First-principles data

When In2Ga4ScAlO12 in P1, No. 1 is calculated with MACE-MPA-0 (machine-learned potential), the unit cell volume is 237.9 Å³ and the number of atoms in the cell is 20. We ran r²SCAN+rVV10 on NaBaPS4 in P21/m, No. 11 and found that its unit-cell volume (14 atoms) is 368.5 Å³. We ran r2SCAN on Zr2SiPSe2 in P-4m2 and found that its unit cell volume (6 atoms) is 121.4 Å³ and its volume per atom is 20.24 Å³. We ran r²SCAN+rVV10 on RaPbSeO6 in P312, No. 149 and found that its volume of the conventional unit cell (9 atoms) is 144.2 Å³. We ran vdW-DF-cx on Cs3PBr6 in Fm-3m, No. 225 and found that its unit cell volume (Z = 4) is 1550 Å³. When Ge7Si25 in P1, No. 1 is calculated with r2SCAN, the unit cell volume is 661.1 Å³, the number of atoms in the cell is 32 and the volume per atom is 20.66 Å³. We ran PBE+D3(BJ) on AuCl in P42/ncm, No. 138 and found that its unit-cell volume is 196.9 Å³ and its number of atoms in the cell is 8. When zinc-blende CdSe in F-43m, No. 216 is calculated with LDA, the cell volume (8 atoms) is 216.8 Å³. When Ca2BiF in P21/c, No. 14 is calculated with PBEsol, the cell volume is 410.7 Å³, the number of atoms in the cell is 16 and the volume per atom is 25.67 Å³. When Fe4HgPb in P-6m2, No. 187 is calculated with PBEsol, the cell volume V is 88.70 Å³ and the number of formula units Z is 1. When FeNi2Ga in P4/mmm, No. 123 is calculated with PET-OMat-S (machine-learned potential), the unit cell volume is 46.93 Å³ and the number of atoms in the cell is 4. We ran PBEsol on NiAl2 in P21/m, No. 11 and found that its unit-cell volume (6 atoms) is 79.96 Å³. We ran r2SCAN on CsZnF3 in Pm-3m, No. 221 and found that its volume of the conventional unit cell (Z = 1) is 75.00 Å³ and its volume per atom is 15.00 Å³. We ran LDA on In2Ga2P3As in P-4m2, No. 115 and found that its cell volume is 181.0 Å³ and its number of formula units Z is 1. When NbGa2 in P6/mmm, No. 191 is calculated with MS2, the unit cell volume is 47.17 Å³ and the number of formula units Z is 1. We ran PET-OMAD-S+D3(BJ) (machine-learned potential) on Sb2SeTe2 in P-1, No. 2 and found that its volume of the unit cell is 419.8 Å³ and its number of formula units Z is 3. When CsSn2O3F3 in F222, No. 22 is calculated with r2SCAN, the unit cell volume is 1220 Å³, the number of atoms in the cell is 72 and the volume per atom is 16.94 Å³. We ran r2SCAN on MnCo7 in Fm-3m (remark: doubtful) and found that its unit cell volume is 357.8 Å³, its number of atoms in the cell is 32 and its volume per atom is 11.18 Å³. We ran HSE06 on In5AlSb6 in Pm, No. 6 and found that its unit cell volume (Z = 1) is 408.0 Å³ and its volume per atom is 34.00 Å³. When CuPdAsSe2 in Cmc21, No. 36 is calculated with r2SCAN, the conventional cell volume is 392.6 Å³, the number of atoms in the cell is 20 and the volume per atom is 19.63 Å³. When tetragonal perovskite SrRuO3 in I4/mcm, No. 140 is calculated with PBE, the cell volume (Z = 4) is 248.7 Å³. We ran r2SCAN on Zr2GeN4 in Pbam, No. 55 and found that its volume of the unit cell is 155.5 Å³, its number of formula units Z is 2 and its volume per atom is 11.11 Å³. We ran r2SCAN on Ca2B6O11 in P4bm, No. 100 and found that its volume of the conventional unit cell is 330.2 Å³ and its number of formula units Z is 2. When Al3GaSe2S2 in Cm, No. 8 is calculated with rev-vdW-DF2, the unit-cell volume is 379.9 Å³ and the number of atoms in the cell is 16.